NiCu2In (space group P4/mmm) was studied in PBEsol, where its cell volume V (4 atoms) equals 52.66 Å³. ilmenite-type MnSnO3 (space group R-3) was studied in r2SCAN+U, where its cell volume (hexagonal axes) equals 363.3 Å³ and its number of formula units Z equals 6. Within LDA, intermetallic NbAgCu4 (space group F-43m) is found to have a cell volume V (Z = 4) of 304.2 Å³. magnesium bismuth oxide (MgBi2O6) (space group P-31m) was studied in r2SCAN, where its unit-cell volume equals 115.9 Å³ and its number of atoms in the cell equals 9. magnesium tungsten selenide (MgWSe4) (space group C2/c) was studied in LDA, where its volume of the unit cell (Z = 4) equals 563.7 Å³. B2 VRu (space group Pm-3m) was studied in PBE, where its conventional cell volume equals 27.15 Å³, its number of atoms in the cell equals 2 and its volume per atom equals 13.58 Å³. Within r2SCAN, CaZnCdSO6 (space group R3) (remark: doubtful: the cells may differ in a second way, such as a distortion that only some of them made, so their differences needn't come from the stated change) is found to have a unit-cell volume (hexagonal axes, 30 atoms) of 322.5 Å³ and a volume per atom of 10.75 Å³. Within r2SCAN, Pb4AsI5 (space group C2/m) is found to have a cell volume V (Z = 2) of 805.7 Å³ and a volume per atom of 40.28 Å³.